Simulation summary

At the r²SCAN+U+rVV10 level, Tl2NiI2Cl2 in Fmmm shows a ΔE<sub>hull</sub> of 174 meV per atom, a mass density of 5.65 g/cm³ and a formation energy with SOC of -0.631 eV/atom. According to r²SCAN+rVV10, C<sub>24</sub>H<sub>38</sub>Si<sub>2</sub> in P-1 has a ΔE<sub>hull</sub> of 80 meV per atom, a cohesive energy of the solid of 4.56 eV/atom and a mass density of 1.19 g/cm³. At the DFT (r2SCAN) level, Ge<sub>2</sub>As<sub>2</sub>O<sub>7</sub> in P-1 shows a ΔE<sub>hull</sub> of 76 meV per atom, a cohesive energy of the solid of 4.53 eV/atom and a mass density of 3.86 g/cm³. According to DFT (r2SCAN), Ag2Hf(PO4)2 in P-3 has a ΔE<sub>hull</sub> of 51 meV per atom, a cohesive energy of the solid of 5.45 eV/atom, a mass density of 5.27 g/cm³ and a formation energy with SOC of -2.251 eV/atom. According to r²SCAN+rVV10, MgSnGe<sub>2</sub>Cl<sub>8</sub> in P-1 has a ΔE<sub>hull</sub> of 65 meV per atom, a cohesive energy of the solid of 3.27 eV/atom, a mass density of 3.00 g/cm³ and a formation energy with SOC of -1.275 eV/atom. As measured, NHS7 (Pnma) has a density of 2.01 g/cm³ (orthorhombic, 293 K). According to r²SCAN+rVV10, NHS<sub>7</sub> in Pnma has a ΔE<sub>hull</sub> of 103 meV per atom, a cohesive energy of the solid of 3.15 eV/atom and a mass density of 2.05 g/cm³. At the r²SCAN+U level, MgNiO<sub>3</sub> in Pnma shows a ΔE<sub>hull</sub> of 172 meV per atom and a mass density of 4.96 g/cm³. At the r²SCAN+rVV10 level, RbLu<sub>5</sub>Te<sub>8</sub> in C2/m shows a ΔE<sub>hull</sub> of 3 meV per atom, a cohesive energy of the solid of 4.68 eV/atom, a mass density of 6.86 g/cm³ and a formation energy with SOC of -1.542 eV/atom. According to DFT (r2SCAN), CuFeRhS<sub>4</sub> in P4<sub>1</sub>22 has a ΔE<sub>hull</sub> of 31 meV per atom, a cohesive energy of the solid of 4.21 eV/atom and a mass density of 5.08 g/cm³. At the DFT (r2SCAN) level, Li<sub>3</sub>Ca<sub>2</sub>TaO<sub>6</sub> in C2/m shows a ΔE<sub>hull</sub> of 40 meV per atom, a cohesive energy of the solid of 5.67 eV/atom, a mass density of 4.57 g/cm³ and a formation energy with SOC of -2.839 eV/atom. According to r²SCAN+rVV10, Ba<sub>5</sub>Ga<sub>2</sub>Se<sub>8</sub> in Cmce has a ΔE<sub>hull</sub> of 0.0 meV per atom, a cohesive energy of the solid of 4.47 eV/atom and a mass density of 5.40 g/cm³. At the r²SCAN+U level, Mg<sub>2</sub>VO<sub>3</sub> in Immm shows a ΔE<sub>hull</sub> of 5 meV per atom and a mass density of 4.27 g/cm³.